| Formula | Symmetry | Functional | Result |
|---|---|---|---|
| F6InScZn | P312 | r2SCAN meta-GGA | vibrational entropy at 50 K 45.9 J/(mol K); vibrational entropy at 100 K 106.2 J/(mol K); vibrational entropy at 200 K 205.2 J/(mol K); vibrational entropy at 298 K 279.0 J/(mol K); vibrational entropy at 600 K 424.8 J/(mol K); vibrational entropy at 1000 K 537.3 J/(mol K) |
| AgPd2 | I4/mmm | PBEsol+DMFT | electronic specific heat coefficient 4.488 mJ/(mol K²) |
| Ir2NiW | P4/mmm | PBEsol+DMFT | electronic specific heat coefficient 8.304 mJ/(mol K²) |
| MnRh2Se2Te2 | C2/m | r2SCAN meta-GGA | distance to the convex hull 46 meV/atom; cohesive energy per atom 3.94 eV/atom; density of states at the Fermi level 0.07 per eV per atom; bare electronic specific heat coefficient γ 1.19 mJ/(mol K²); ρ 7.39 g/cc; ΔH_f (incl. SOC) -0.548 eV/atom |
| Co2YZn4 | I4/mmm | r2SCAN meta-GGA | distance to the convex hull 56 meV/atom; cohesive energy per atom 2.99 eV/atom; density of states at the Fermi level 0.40 per eV per atom; bare electronic specific heat coefficient γ 6.58 mJ/(mol K²); ρ 7.57 g/cc |
| CIrLa2Pd | P4/mmm | r2SCAN meta-GGA | distance to the convex hull 31 meV/atom; cohesive energy per atom 6.00 eV/atom; density of states at the Fermi level 0.39 per eV per atom; bare electronic specific heat coefficient γ 4.65 mJ/(mol K²); ρ 8.95 g/cc; ΔH_f (incl. SOC) -0.661 eV/atom |
| In5Ni2Zr | I4/mmm | PBEsol+DMFT | electronic specific heat coefficient 8.200 mJ/(mol K²) |
| orthorhombic InLaO3 | Pnma | r2SCAN meta-GGA | vibrational entropy at 50 K 9.5 J/(mol K); vibrational entropy at 100 K 34.0 J/(mol K); vibrational entropy at 200 K 82.0 J/(mol K); vibrational entropy at 298 K 120.5 J/(mol K); vibrational entropy at 600 K 199.5 J/(mol K); vibrational entropy at 1000 K 261.0 J/(mol K) |